Calculated properties

## YLaGeI2 (R3m)
LDA results
volume of the conventional unit cell (hexagonal axes, 15 atoms): 493.6 Å³
volume per atom: 32.91 Å³

## CaCNAs (R3m)
RPBE+SOC results
cell volume V (hexagonal axes): 285.0 Å³
number of formula units Z: 3